We ran Boltzmann equation in the hybrid HSE06, with Ga's mass set to 114.8 on Ag2GaInO4 (#10) (temperature: 300, mass of: Ga, mass: 114.8) and found that its average κL at 300 K (HSE06 BTE, one element's mass modified) is 13.33 W/m·K, its lattice thermal conductivity along the most conductive direction at 300 K from the Boltzmann transport equation (HSE06, atomic mass of one element changed) is 21.36 W/m·K, its phonon thermal conductivity κph in the lowest-κ direction at 300 K, from the Boltzmann equation with the HSE06 hybrid functional and a modified mass for one element is 8.70 W/m·K, its lattice thermal conductivity anisotropy ratio κ_max/κ_min at 300 K (BTE, HSE06, one element's mass changed) is 2.45, its average isotopically pure lattice thermal conductivity at 300 K (BTE, HSE06, atomic mass of one element changed) is 13.42 W/m·K and its mean frequency-normalised phonon broadening at 300 K from HSE06 Boltzmann transport with one element's atomic mass artificially changed is 2.24 %. We ran Boltzmann equation in the hybrid HSE06, with Cd's mass set to 24.3 on MgCdSi2As4 (I-4) (temperature: 300, mass of: Cd, mass: 24.3) and found that its average κL at 300 K (HSE06 BTE, one element's mass modified) is 19.31 W/m·K, its lattice thermal conductivity along the most conductive direction at 300 K from the Boltzmann transport equation (HSE06, atomic mass of one element changed) is 19.34 W/m·K, its phonon thermal conductivity κph in the lowest-κ direction at 300 K, from the Boltzmann equation with the HSE06 hybrid functional and a modified mass for one element is 19.24 W/m·K, its lattice thermal conductivity anisotropy ratio κ_max/κ_min at 300 K (BTE, HSE06, one element's mass changed) is 1.00, its average isotopically pure lattice thermal conductivity at 300 K (BTE, HSE06, atomic mass of one element changed) is 19.47 W/m·K and its mean frequency-normalised phonon broadening at 300 K from HSE06 Boltzmann transport with one element's atomic mass artificially changed is 0.58 %. When antifluorite Na2O (temperature: 300, grain: 20, mass of: Na, mass: 6.9) is calculated with Boltzmann equation in the hybrid HSE06, with Na's mass set to 6.9, the average κL at 300 K (HSE06 BTE, one element's mass modified) is 10.89 W/m·K, the lattice thermal conductivity along the most conductive direction at 300 K from the Boltzmann transport equation (HSE06, atomic mass of one element changed) is 10.89 W/m·K, the phonon thermal conductivity κph in the lowest-κ direction at 300 K, from the Boltzmann equation with the HSE06 hybrid functional and a modified mass for one element is 10.89 W/m·K, the lattice thermal conductivity anisotropy ratio κ_max/κ_min at 300 K (BTE, HSE06, one element's mass changed) is 1.00, the average isotopically pure lattice thermal conductivity at 300 K (BTE, HSE06, atomic mass of one element changed) is 10.90 W/m·K and the mean frequency-normalised phonon broadening at 300 K from HSE06 Boltzmann transport with one element's atomic mass artificially changed is 3.54 %. When Na2O2Pt (#71) (temperature: 300, mass of: Na, mass: 85.5) is calculated with Boltzmann equation in the hybrid HSE06, with Na's mass set to 85.5, the average κL at 300 K (HSE06 BTE, one element's mass modified) is 11.75 W/m·K, the lattice thermal conductivity along the most conductive direction at 300 K from the Boltzmann transport equation (HSE06, atomic mass of one element changed) is 24.13 W/m·K, the phonon thermal conductivity κph in the lowest-κ direction at 300 K, from the Boltzmann equation with the HSE06 hybrid functional and a modified mass for one element is 5.50 W/m·K, the lattice thermal conductivity anisotropy ratio κ_max/κ_min at 300 K (BTE, HSE06, one element's mass changed) is 4.38, the average isotopically pure lattice thermal conductivity at 300 K (BTE, HSE06, atomic mass of one element changed) is 11.79 W/m·K and the mean frequency-normalised phonon broadening at 300 K from HSE06 Boltzmann transport with one element's atomic mass artificially changed is 1.64 %.